CaIrO3-type Al2O3 (#63)
functional: DD-r2SCANH
excess of the least direct gap over the band gap by DD-r2SCANH: 0.00 eV

Cu1 Mg1 O4 V1 (#63)
functional: DD-r2SCANH with spin-orbit coupling
excess of the least direct gap over the band gap by DD-r2SCANH: 0.20 eV